First-principles data

## Co2ZrSi2 in I4/mmm
BEEF-vdW results
remark: doubtful: it includes the strain energy of another functional's geometry
formation energy: -0.77 eV atom⁻¹

## CeKGeS4 in P21
r2SCAN+rVV10 results
formation energy: -1.48 eV atom⁻¹

## CoZrSc4 in P4/mmm
r²SCAN results
formation energy: -0.08 eV atom⁻¹

## rock-salt ZrC
r2SCAN+rVV10 results
formation energy: -1.03 eV atom⁻¹
observed: formation enthalpy -197 kJ/mol (fcc metal sublattice, 298 K)

## GaLiRb2Cl6 in P-3m1
r2SCAN+rVV10 results
formation energy: -1.96 eV atom⁻¹

## CO2 in R-3c
GAM results
remark: doubtful: it includes the strain energy of another functional's geometry
formation energy: -1.29 eV atom⁻¹

## ZnLu2C in P63/mmc
HSE results
remark: doubtful: it relaxed to a cell whose proportions differ from the given one's by over 8%
formation energy: -0.32 eV atom⁻¹

## Mg2AgK3Cl9 in C2/m
r2SCAN+rVV10 results
formation energy: -1.91 eV atom⁻¹

## Zn2Pd9Ni in P4/mmm
r²SCAN results
formation energy: -0.20 eV atom⁻¹

## Rh6PdPt in C2/m
r²SCAN results
formation energy: 0.03 eV atom⁻¹

## Ir4Fe3Si in I4/mmm
optB86b-vdW results
remark: not the ground state; doubtful: it includes the strain energy of another functional's geometry
formation energy: -0.14 eV atom⁻¹

## AgYF4 in P4/mmm
r²SCAN results
formation energy: -3.37 eV atom⁻¹

## ordered AgIn0.5Ga0.5O2 in P2/c, (2,2) superlattice
HSE results
formation energy: -1.20 eV atom⁻¹

## MgAs4 in P41212
r2SCAN+rVV10 results
formation energy: -0.30 eV atom⁻¹
observed: formation enthalpy -126 kJ/mol (298 K)

## AlLaLi2O4 in I-42m
GAM results
formation energy: -2.37 eV atom⁻¹

## HgCd2AsI3 in Pm
PET-OMAD-S (machine-learned potential) results
formation energy: -0.43 eV atom⁻¹

## EuOs4Sb12 in Im-3
revPBE+D3 results
formation energy: -0.18 eV atom⁻¹

## SnZnCu2O4 in Cmcm
r2SCAN+rVV10 results
formation energy: -1.26 eV atom⁻¹

## WC2 in R-3m
r2SCAN+SOC results
formation energy: 1.23 eV atom⁻¹

## InAgCa2Se4 in I-42m
PET-OMAD-S (machine-learned potential) results
formation energy: -1.02 eV atom⁻¹

## TiMoGe in P4/nmm
HSE results
formation energy: -0.18 eV atom⁻¹

## Ni3Ca2 in P-3m1
WC results
remark: doubtful: it includes the strain energy of another functional's geometry
formation energy: -0.13 eV atom⁻¹

## SiSe2 in P21/c
r2SCAN+rVV10 results
formation energy: -0.50 eV atom⁻¹
observed: SiSe2 (phase not stated): formation enthalpy -177.6 kJ/mol (single crystal, 298.15 K, fluorine combustion calorimetry)

## Sr2BaO3 in Immm
MS0 results
formation energy: -2.66 eV atom⁻¹

## HfU2Tl2Te6 in C2/m
r2SCAN+rVV10 results
formation energy: -0.84 eV atom⁻¹

## Nb4W2CoPt in R-3m
MACE-MPA-0 (machine-learned potential) results
formation energy: -0.08 eV atom⁻¹

## PtPd3Nb2Ti6 in I4mm
PET-OMAD-S (machine-learned potential) results
formation energy: -0.47 eV atom⁻¹

## AlS in P63/mmc
r²SCAN results
formation energy: -1.02 eV atom⁻¹

## half-Heusler FeTiSb
r²SCAN results
formation energy: -0.35 eV atom⁻¹

## Al2NbTi3C2 in P3m1
r²SCAN results
formation energy: -0.76 eV atom⁻¹

## PbS in Amm2
HSE results
formation energy: -0.41 eV atom⁻¹
observed: PbS (Fm-3m): formation enthalpy -100 kJ/mol (298 K)

## C19H16ClNO in P-1
r2SCAN+rVV10 results
formation energy: -0.06 eV atom⁻¹